Simulation summary

Within HSE06 hybrid DFT, Rb$_2$TlInF$_6$ (I4/m, tetragonal) is found to have a calculated smallest direct band-gap energy E$_g$,dir of 5.75 eV.